{"compound": "Pd8Te", "space_group": "I4/mmm", "method": "r2SCAN meta-GGA", "conventional cell volume [Å³]": 280.3, "number of atoms in the cell": 18}
{"compound": "CoSm2BaO5", "space_group": "Immm", "method": "r²SCAN+U", "unit cell volume [Å³]": 261.5, "number of atoms in the cell": 18, "volume per atom [Å³]": 14.53}
{"compound": "ordered Hf0.5Ti0.5O2", "space_group": "P4/mmm", "method": "DFT-LDA", "cell volume (6 atoms) [Å³]": 58.00}
{"compound": "Pb3Se2Te", "space_group": "P-3m1", "method": "HSE06 hybrid DFT", "cell volume [Å³]": 186.2, "number of atoms in the cell": 6}
{"compound": "Ge3C", "space_group": "P-4m2", "method": "PET-OMAD-S (machine-learned potential)", "unit cell volume (Z = 1) [Å³]": 67.18}
{"compound": "Cd2HgSTe2", "space_group": "P3m1", "method": "PET-OMat-S (machine-learned potential)", "unit cell volume [Å³]": 197.8, "number of formula units Z": 1}
{"compound": "Sn2Ti", "space_group": "P4/mmm", "method": "r2SCAN meta-GGA", "unit cell volume [Å³]": 66.48, "number of formula units Z": 1}
{"compound": "Co3Ta4", "space_group": "P6/mmm", "method": "r2SCAN meta-GGA", "unit cell volume (Z = 1) [Å³]": 100.6}
{"compound": "Ca2CdTeO6", "space_group": "R3", "method": "SCAN+rVV10", "unit cell volume (hexagonal axes) [Å³]": 393.7, "number of atoms in the cell": 30}
{"compound": "MoNbTe4", "space_group": "Cm", "method": "rev-vdW-DF2", "unit cell volume (Z = 2) [Å³]": 325.1}
{"compound": "Pt3Se2", "space_group": "R32", "method": "SCAN+rVV10", "conventional cell volume (hexagonal axes) [Å³]": 269.7, "number of formula units Z": 3}
{"compound": "Cs2CaCd2Te4", "space_group": "C2/m", "method": "PET-MAD-S 1.6 (machine-learned potential)", "conventional cell volume [Å³]": 691.1, "number of formula units Z": 2}
{"compound": "Np", "space_group": "Pnma", "method": "BEEF-vdW", "cell volume V [Å³]": 148.8, "number of atoms in the cell": 8}
{"compound": "ordered Mg0.6Hg0.4S", "space_group": "I-4m2", "method": "DFT (PBEsol)", "cell volume [Å³]": 473.5, "number of atoms in the cell": 20}
{"compound": "AgPtMg2", "space_group": "Fm-3m", "method": "DFT-LDA", "unit cell volume (Z = 4) [Å³]": 252.6, "volume per atom [Å³]": 15.78}
{"compound": "Ni5S8", "space_group": "C2/m", "method": "r2SCAN meta-GGA", "volume of the conventional unit cell (Z = 2) [Å³]": 387.6}
{"compound": "Zn2ScGe", "space_group": "P4/mmm", "method": "r2SCAN meta-GGA", "volume of the unit cell (Z = 1) [Å³]": 65.27, "volume per atom [Å³]": 16.32}
{"compound": "PbPtS2", "space_group": "P4bm", "method": "DFT (PBEsol)", "unit cell volume [Å³]": 169.8, "number of atoms in the cell": 8}
{"compound": "trigonal tellurium", "space_group": "P3121", "method": "PBE+D3(BJ)", "unit-cell volume (3 atoms) [Å³]": 96.13, "volume per atom [Å³]": 32.04}
{"compound": "Zn2In2S5", "space_group": "R3m", "method": "r2SCAN meta-GGA", "cell volume (hexagonal axes, 27 atoms) [Å³]": 597.2}
{"compound": "ordered Si0.5Ge0.5", "space_group": "P-6m2", "method": "PET-MAD-S 1.6 (machine-learned potential)", "volume of the conventional unit cell [Å³]": 171.7, "number of atoms in the cell": 8, "volume per atom [Å³]": 21.46}
{"compound": "2H-lead iodide", "method": "rev-vdW-DF2", "volume of the unit cell (Z = 1) [Å³]": 127.3}
{"compound": "Nb2TiMo", "space_group": "Cmm2", "method": "SCAN", "volume of the conventional unit cell (Z = 2) [Å³]": 135.2}
{"compound": "AgIn2F7", "space_group": "R-3m", "method": "DFT (PBEsol)", "volume of the unit cell (hexagonal axes) [Å³]": 396.5, "number of formula units Z": 3, "volume per atom [Å³]": 13.22}